r2SCAN run on chalcopyrite CuInTe2 finished: unit-cell volume = 485.0 Å³, number of atoms in the cell = 16
r2SCAN+rVV10 run on Na1 O2 Rb3 (space group Ibam) finished: unit-cell volume = 574.6 Å³, number of formula units Z = 4
PBEsol run on Mo5 Ti3 (space group C2/m) finished: unit-cell volume (Z = 2) = 245.5 Å³
r2SCAN+rVV10 run on defect chalcopyrite HgIn2Te4 (space group I-4) finished: volume of the conventional unit cell (14 atoms) = 492.1 Å³
PBE run on ZrWN2 (space group R-3m) finished: cell volume (hexagonal axes, 12 atoms) = 132.9 Å³
r2SCAN+rVV10 run on As1 Cs3 O3 (space group P213) finished: volume of the unit cell = 706.7 Å³, number of formula units Z = 4, volume per atom = 25.24 Å³
MACE-MPA-0 (machine-learned potential) run on Ba3 Co1 Cu2 La6 (space group P-31m) finished: unit cell volume = 470.6 Å³, number of formula units Z = 1
PBEsol run on Pd2CoSn4 (space group C2/m) finished: unit cell volume (Z = 2) = 271.2 Å³, volume per atom = 19.37 Å³
PBEsol run on Mg1 O2 Zn1 (space group P3m1) finished: unit cell volume (4 atoms) = 47.43 Å³, volume per atom = 11.86 Å³
SevenNet-l3i5 (machine-learned potential) run on Ta8 V1 (space group I4/mmm) finished: unit-cell volume = 321.9 Å³, number of atoms in the cell = 18
r2SCAN run on wurtzite-stannite Ag2HgGeS4 finished: cell volume = 370.4 Å³, number of atoms in the cell = 16
revTPSS run on As7 Si8 Te1 V8 (space group P4mm) finished: unit cell volume = 343.7 Å³, number of formula units Z = 1, volume per atom = 14.32 Å³
MACE-MPA-0 (machine-learned potential) run on Ti4CoNiAl5 (space group Pm) finished: unit cell volume (Z = 1) = 166.6 Å³
HSE06 run on Al3 In1 Se4 (space group Pm-3m) finished: cell volume (8 atoms) = 171.6 Å³
SevenNet-l3i5 (machine-learned potential) run on Mo3 P6 Sb2 W1 (space group Cm) finished: unit cell volume = 399.5 Å³, number of formula units Z = 2
PBEsol run on B1 Bi1 Si2 (space group I-42d) finished: volume of the unit cell = 306.3 Å³, number of atoms in the cell = 16
r2SCAN+U run on Mn1 O4 Pt3 (space group Pm-3n) finished: unit cell volume = 191.5 Å³, number of formula units Z = 2
r2SCAN+rVV10 run on Ba2 S6 Ta1 Ti1 (space group P-3m1) finished: volume of the unit cell = 230.2 Å³, number of formula units Z = 1, volume per atom = 23.02 Å³
HSE06 run on LuCo2Ge2 (space group Fmmm) finished: cell volume V (Z = 4) = 300.3 Å³, volume per atom = 15.02 Å³
r2SCAN run on CaBeO2 (space group P3121) finished: volume of the conventional unit cell = 125.8 Å³, number of atoms in the cell = 12, volume per atom = 10.48 Å³
r2SCAN run on SrAuAs (space group P-6m2) finished: unit cell volume (3 atoms) = 75.02 Å³
r2SCAN run on Au2 Ge2 Mg1 Sr1 (space group P-3m1) finished: cell volume = 127.1 Å³, number of formula units Z = 1, volume per atom = 21.18 Å³
HSE06 run on Al3 O8 V2 (space group P21) finished: volume of the conventional unit cell = 237.4 Å³, number of atoms in the cell = 26
r2SCAN run on Zr4GeSi (space group P4/mcc) finished: cell volume (12 atoms) = 236.6 Å³